According to r²SCAN+rVV10, Cs2RbEuCl6 (R-3m) has a volume per atom of 38 A^3/atom.
According to rVV10, carbon ditelluride (Ibam) (remark: doubtful: the gap is so narrow that the bands may be crossed or inverted) has a calculated bandgap energy of 0.1 eV.
According to r2SCAN, Cu2HgIn2S5 (C222_1) has a ΔHf of -0.6 eV atom⁻¹.
According to r²SCAN+rVV10, the tetragonal SnO(001)/cubic CdS(100) interface has a work of separation per unit area of 0.293 J m-2, a d_min (film–substrate) of 3.09 Å and a dipole-induced potential shift at the interface of -0.808 eV.
According to r²SCAN+rVV10, aluminium thiophosphate (I222) (at 600 K) has a cubic-to-harmonic force ratio in percent at classical thermal displacements of 21, a percentage contribution of four-phonon processes to the scattering of heat-carrying phonons of 37 and a percent of lattice heat conduction due to interband phonon tunneling of 7.
According to PET-OMat-S (machine-learned potential), CdRh2 (Fd-3m) has a volume per atom of 17 A^3/atom.
According to r²SCAN+U, nickelous sulfate (Pmn2_1) (at 600 K) has a cubic-to-harmonic force ratio in percent at classical thermal displacements of 18, a percentage contribution of four-phonon processes to the scattering of heat-carrying phonons of 12 and a percent of lattice heat conduction due to interband phonon tunneling of 10.
According to r2SCAN, La2Pd2Au3(001) (C2/m) (20.1 Å film) has a calculated bandgap energy of 0.0 eV.
According to r2SCAN, Zr2Co2Ga (C2/c) has a Ga 4p orbital occupancy per atom of 2.6 and a barycentre of the filled part of the Ga 4p band referenced to the Fermi energy of -2.94 eV.
According to r2SCAN, Zr4VCN4(110) (I4mm) (4.5 Å film) has a magnetization M of 0.2 Bohr magnetons per atom.
At the r²SCAN+rVV10 level, the cubic Rb2S(110)/cubic PtP2(110) interface shows a work of separation per unit area of 0.86 J m-2, a d_min (film–substrate) of 2.12 Å and a dipole-induced potential shift at the interface of -3.38 eV.
According to r²SCAN+rVV10, the TiSi2(010) (Fddd)/orthorhombic Te2SO7(010) interface has a d_min (film–substrate) of 2.02 Å and a dipole-induced potential shift at the interface of -0.45 eV.
At the r²SCAN+SOC level, mobile holes (h⁺) in Sc2GeTe4 (C2/m) (remark: The undoped crystal's own electrons and holes change the coefficient by 10 μV/K or more up to 10¹⁹ per cm³ at 600 K and up to 10²⁰ at 900 K, and the second set's often at heavier doping and lower temperature too. Those values, of which some even have their sign reversed, hang on the gap, and on giving electrons and holes the same relaxation time. r2SCAN usually makes a gap too narrow. HSE06 gives these bands a gap of 0.66 eV) shows a S at carrier concentration 1e+18 cm⁻³ and T = 300 K of 467 uV/K, a S at carrier concentration 1e+19 cm⁻³ and T = 300 K of 276 uV/K, a S at carrier concentration 1e+20 cm⁻³ and T = 300 K of 115 uV/K and a S at carrier concentration 1e+21 cm⁻³ and T = 300 K of 43 uV/K.
According to r2SCAN, NaDyS2 (R-3m) (remark: 4f levels left out) has a calculated bandgap energy of 2.7 eV.
According to r2SCAN, YMn6In6 (Imm2) has an electric field gradient (EFG) Vzz at yttrium nuclei of 1.63 ×10²¹ V/m² and an asymmetry parameter of the electric field gradient at Y of 0.22.
At the r2SCAN level, LuHfF7 (P2_1) shows an E above hull of 14 meV/atom, a cohesive energy of 6.08 eV atom⁻¹, a ρ of 6.04 g/cm3 and a ΔEf with SOC of -4.200 eV atom⁻¹.